Computed values

When SnGeO4 (I-4m2) is calculated with GGA-PBEsol, the volume of the unit cell is 145.8 Å³ and the number of atoms in the cell is 12.

We ran SevenNet-0 (machine-learned potential) on Sn6PrLu (P4/mmm) and found that its unit cell volume (Z = 1) is 213.5 Å³ and its volume per atom is 26.69 Å³.

When Pt2LaGeSb (P4/nmm) is calculated with GGA-PBEsol, the cell volume is 206.0 Å³ and the number of atoms in the cell is 10.

When CoRhZrTe6 (P3m1) is calculated with r2SCAN+rVV10, the cell volume (Z = 1) is 230.0 Å³.

We ran GGA-PBE on LaMnO3 (Pnma) and found that its unit cell volume (20 atoms) is 245.2 Å³.

We ran HSE06 hybrid DFT on Ga3Zr4Hf2O3 (P1) and found that its volume of the unit cell (12 atoms) is 187.9 Å³.

When Mo2ThN5 (Pmmn) is calculated with r2SCAN meta-GGA, the unit cell volume is 223.5 Å³ and the number of atoms in the cell is 16.

We ran rev-vdW-DF2 on Ir2HfSc (Cmmm) and found that its volume of the unit cell (Z = 2) is 135.3 Å³.

We ran PET-MAD-S 1.6 (machine-learned potential) on Sn7S2SeTe4 (R3m) and found that its cell volume (hexagonal axes, Z = 3) is 1254 Å³.

When NbHf2IrO8 (Cmm2) is calculated with PET-OMat-S (machine-learned potential), the volume of the conventional unit cell is 293.8 Å³ and the number of atoms in the cell is 24.

When SnCd2SiAs4 (I-42m) is calculated with GGA-PBEsol, the unit cell volume is 412.0 Å³, the number of atoms in the cell is 16 and the volume per atom is 25.75 Å³.

When Cd4S3Te (R-3m) is calculated with PET-OMAD-S (machine-learned potential), the unit cell volume (hexagonal axes, 24 atoms) is 513.3 Å³.

We ran GGA-PBEsol on ZnK2GeSe4 (P4/nbm) and found that its volume of the conventional unit cell is 408.3 Å³ and its number of formula units Z is 2.

When La4As2Br3 (P-3m1) is calculated with optB86b-vdW, the conventional cell volume is 275.8 Å³, the number of atoms in the cell is 9 and the volume per atom is 30.64 Å³.

When AgPtSc (I4mm) is calculated with r2SCAN meta-GGA, the cell volume (Z = 2) is 106.4 Å³.

We ran PET-MAD-S 1.6 (machine-learned potential) on CuReV2As2 (Imma) and found that its volume of the unit cell is 345.3 Å³ and its number of formula units Z is 4.